r2SCAN+rVV10 run on BiCuTi [Pmma] finished: M_tot (monolayer) = 0.73 μB per formula unit, out-of-plane distance between a layer's outermost nuclei = 6.59 Å, lattice strain on going from bulk to free-standing monolayer = 0.0 %, basal spacing of the crystal = 9.93 Å, minimum interlayer atom–atom distance = 3.89 Å
r2SCAN+rVV10 run on CrPSe3 [P2_1/m] finished: M_tot (monolayer) = 3 μB per formula unit, out-of-plane distance between a layer's outermost nuclei = 3.61 Å, lattice strain on going from bulk to free-standing monolayer = 0.0 %, basal spacing of the crystal = 6.44 Å, minimum interlayer atom–atom distance = 3.49 Å